KCuTe (P63/mmc) by r²SCAN+rVV10 shifted to the HSE06 gap → refractive index at 589 nm (across c) 3.09, refractive index at 589 nm (along c) 2.22
ordered OsSbTe0.5S0.5 (P-1) by HSE06 → formation energy -0.27 eV per atom
Ta4Mo3Ir (Pmmm), +0.8% biaxial strain in the (001) plane by r²SCAN → longest distance from Ta to its first shell of neighbours 2.806 Å, strain normal to the (001) plane -0.764 %
Zn3MnS4 (I-42m) by r²SCAN+rVV10 → volume 19.9 Å³ per atom